First-principles data

- La<sub>8</sub>AsTe<sub>4</sub>S<sub>3</sub> in R-3m, #166: r²SCAN+rVV10 average QTAIM charge of La 1.52 e, average QTAIM charge of As -1.88 e, average QTAIM charge of Te -1.36 e, average QTAIM charge of S -1.63 e
- Ca<sub>3</sub>Ag<sub>2</sub>Zn intermetallic in P4/mmm, #123: r2SCAN average QTAIM charge of Ca 1.32 e, average QTAIM charge of Ag -1.33 e, average QTAIM charge of Zn -1.29 e
- Mg<sub>14</sub>ZrAl intermetallic in Amm2, #38: r2SCAN average QTAIM charge of Zr -3.62 e, average QTAIM charge of Al -2.94 e
- Ca<sub>3</sub>MnTa<sub>3</sub>N<sub>8</sub> (calcium manganese tantalum nitride) in R-3m, #166: r2SCAN average QTAIM charge of Ca 1.43 e, average QTAIM charge of Mn 1.59 e, average QTAIM charge of Ta 2.53 e, average QTAIM charge of N -1.68 e
- cubic Laves phase YCo2 in Fd-3m: r2SCAN average QTAIM charge of Y 1.45 e, average QTAIM charge of Co -0.73 e
- ordered Mg<sub>1.5</sub>Zn<sub>4.5</sub>Pd in Immm, #71: r2SCAN average QTAIM charge of Mg 1.58 e, average QTAIM charge of Pd -0.96 e, average QTAIM charge of Zn -0.32 e
- BaLi<sub>2</sub>SbH in Cmcm, #63: r2SCAN average QTAIM charge of Li 0.86 e, average QTAIM charge of Ba 1.31 e, average QTAIM charge of Sb -2.20 e, average QTAIM charge of H -0.83 e
- Ni<sub>3</sub>Ge<sub>2</sub> (nickel germanide) in Cmcm, #63: r2SCAN average QTAIM charge of Ni -0.11 e, average QTAIM charge of Ge 0.16 e